When AuBGeO₄ (#82) is calculated with GGA-PBEsol (remark: doubtful), the mean electronic dielectric constant ε∞ is 4.646 and the n_avg (long-wavelength limit, mean over directions) is 2.155.
We ran GGA-PBEsol on ZnCd₃O₈ (#148) and found that its mean electronic dielectric constant ε∞ is 4.518 and its n_avg (long-wavelength limit, mean over directions) is 2.126.
We ran GGA-PBEsol on CuBiO₂ (#11) (-2.25% biaxial strain parallel to (001)) (remark: doubtful) and found that its mean electronic dielectric constant ε∞ is 7.457 and its n_avg (long-wavelength limit, mean over directions) is 2.731.
We ran GGA-PBEsol on Cd₂HgZnS₄ (#25) (remark: doubtful) and found that its mean electronic dielectric constant ε∞ is 7.415 and its n_avg (long-wavelength limit, mean over directions) is 2.723.
When CaMgSe₂ (#12) is calculated with r2SCAN+D3(BJ), the mean electronic dielectric constant ε∞ is 4.411 and the n_avg (long-wavelength limit, mean over directions) is 2.100.
We ran GGA-PBEsol on YIn₂GaN₄ (#111) (remark: doubtful) and found that its mean electronic dielectric constant ε∞ is 7.625 and its n_avg (long-wavelength limit, mean over directions) is 2.761.
We ran EV93 on caesium selenide (Cs₂Se) (#43) and found that its mean electronic dielectric constant ε∞ is 3.574 and its n_avg (long-wavelength limit, mean over directions) is 1.891.
When zinc(II) oxide (ZnO) (#156) is calculated with GGA-PBEsol (remark: doubtful), the mean electronic dielectric constant ε∞ is 5.487 and the n_avg (long-wavelength limit, mean over directions) is 2.342. As measured, ZnO (P63mc) has a refractive index of 2.02. As measured, ZnO (wurtzite, P63mc) has an electronic permittivity of 3.75.
We ran GGA-PBEsol on Cs₄ZnSb₂ (#166) (remark: doubtful) and found that its mean electronic dielectric constant ε∞ is 5.413 and its n_avg (long-wavelength limit, mean over directions) is 2.327.
We ran GGA-PBEsol on Cs₂CuAuCl₆ (#139) (remark: doubtful) and found that its mean electronic dielectric constant ε∞ is 13.19 and its n_avg (long-wavelength limit, mean over directions) is 3.632.
We ran GGA-PBEsol on Ba₂Ga₂Al₂Se₇S (#8) and found that its mean electronic dielectric constant ε∞ is 5.857 and its n_avg (long-wavelength limit, mean over directions) is 2.420.
We ran GGA-PBEsol on SrPdCl₆ (#166) (remark: doubtful) and found that its mean electronic dielectric constant ε∞ is 6.061 and its n_avg (long-wavelength limit, mean over directions) is 2.462.
When SrTiN₂ (#122) is calculated with r2SCAN+D3(BJ)-ATM, the mean electronic dielectric constant ε∞ is 6.384, the n_avg (long-wavelength limit, mean over directions) is 2.527 and the Δn (ne − no) is -0.117.
We ran GGA-PBEsol on Na₂YBiTe₄ (#10) and found that its mean electronic dielectric constant ε∞ is 10.09 and its n_avg (long-wavelength limit, mean over directions) is 3.176.
When Rb₂SiH₆ (#225) is calculated with GGA-PBEsol, the mean electronic dielectric constant ε∞ is 3.112, the n_avg (long-wavelength limit, mean over directions) is 1.764 and the Δn (ne − no) is 0.000.
We ran GGA-PBEsol on KLiO (Cmce) (+1.5% shear strain between [100] and [010]) and found that its mean electronic dielectric constant ε∞ is 3.087 and its n_avg (long-wavelength limit, mean over directions) is 1.757.
We ran GGA-PBEsol on LaYCu₂S₄ (#164) (+0.75% biaxial strain parallel to (112̄0)) and found that its mean electronic dielectric constant ε∞ is 5.736 and its n_avg (long-wavelength limit, mean over directions) is 2.395.
We ran GGA-PBEsol on YBiS3 (P21/m) (remark: doubtful) and found that its mean electronic dielectric constant ε∞ is 10.16 and its n_avg (long-wavelength limit, mean over directions) is 3.187.
We ran SG4 on In₂AlP₂As (#119) (remark: doubtful) and found that its mean electronic dielectric constant ε∞ is 11.32 and its n_avg (long-wavelength limit, mean over directions) is 3.365.
When In2SeBr4 (I4/mmm) is calculated with GGA-PBEsol (remark: doubtful), the mean electronic dielectric constant ε∞ is 6.118 and the n_avg (long-wavelength limit, mean over directions) is 2.473.
When SrCO3 (R3m) is calculated with LDA, the mean electronic dielectric constant ε∞ is 2.898, the n_avg (long-wavelength limit, mean over directions) is 1.702 and the Δn (ne − no) is -0.207. Measurements on SrCO3 (aragonite type, Pnma) find a refractive index of 1.62 (average over the principal directions). Measurements on SrCO3 (strontianite, Pnma) find a size of the birefringence of 0.15 (single crystal, at 589 nm).
We ran r²SCAN on CsK₂Cu₃As₂ (#166) (4 GPa) (remark: doubtful) and found that its mean electronic dielectric constant ε∞ is 8.010 and its n_avg (long-wavelength limit, mean over directions) is 2.830.
When CaFe2O4-type strontium indium oxide ((010)-plane biaxial strain: -3%, cell clamped out of plane) is calculated with r2SCAN+D3(BJ), the mean electronic dielectric constant ε∞ is 4.123 and the n_avg (long-wavelength limit, mean over directions) is 2.031.
When Sr2Ag2S2Se (C2/m) is calculated with GGA-PBEsol (remark: doubtful), the mean electronic dielectric constant ε∞ is 7.421 and the n_avg (long-wavelength limit, mean over directions) is 2.724.